{"formula": "IrSbTe", "sg": "P213", "xc": "DFT (PBEsol)", "volume of the conventional unit cell (12 atoms) [Å³]": 260.7}
{"formula": "Li1 Os1 Si1 Ta1", "sg": "F-43m", "xc": "r2SCAN meta-GGA", "volume of the conventional unit cell (16 atoms) [Å³]": 220.9}